formula; symmetry; experimental value; functional; r2SCAN gap without the coupling [eV]
monoclinic BaAcAlS4; P2_1/m, monoclinic; -; r2SCAN; 2.37
tetragonal FrLiCdS2; I-4m2, tetragonal; -; r2SCAN; 2.53
cubic Ra2InNbO6; Fm-3m, cubic; -; r2SCAN; 4.00
trigonal RbKThBr6; P-31c, trigonal; -; r2SCAN; 4.50
monoclinic ordered RuAs1.5P0.5; Pm, monoclinic; -; r2SCAN; 0.47
Ag3HS2; R-3m; -; r2SCAN; 1.87
YTaPd2Sn2; Pmn21; -; r2SCAN; 0.43
trigonal Bi3TeCl7; P3m1, trigonal; -; r2SCAN; 2.65
monoclinic NaPb2IO6; P2_1/c, monoclinic; -; r2SCAN; 3.42
monoclinic NaTl5Cl6; C2/m, monoclinic; -; r2SCAN; 2.89
RbAgTc2O8; C2/m; -; r2SCAN; 2.17
Rb2AgCdCl5; Cmc21; -; r2SCAN; 2.74
rhombohedral Na2CaPbF6; R3, rhombohedral; -; r2SCAN; 5.26
tetragonal barium aluminum sulfide; I422, tetragonal; BaAl2S4 (cubic, Pa-3): band gap = 4.1 eV; r2SCAN; 4.23
triclinic C11H8ClN3O; P-1, triclinic; -; r2SCAN; 2.64
orthorhombic FrAgCu2Cl4; I222, orthorhombic; -; r2SCAN; 2.42
CsN3S2O4; P21/c; -; r2SCAN; 3.04
tetragonal In2Se5; I4/m, tetragonal; -; r2SCAN; 1.60
monoclinic Li3Ba2NbN4; C2/c, monoclinic; -; r2SCAN; 2.82
triclinic diphosphorus tetrabromide; P-1, triclinic; -; r2SCAN; 2.18
monoclinic SrSn(AsO4)2; C2/m, monoclinic; -; r2SCAN; 3.47
rhombohedral KTlCu2Cl6; R-3, rhombohedral; -; r2SCAN; 0.33
rhombohedral ordered LiSr0.5Ca0.5Cl3; R3, rhombohedral; -; r2SCAN; 6.35
orthorhombic TlMoO2(PO4); Fddd, orthorhombic; -; r2SCAN; 2.96
tetragonal CuMg2GaSe4; I-42m, tetragonal; -; r2SCAN; 1.43
triclinic C15H15AsMoO3Si; P-1, triclinic; -; r2SCAN; 2.11
trigonal BiPoBr; P3m1, trigonal; -; r2SCAN; 0.98
C12H8Br2N2O2Os; Pc; -; r2SCAN; 2.04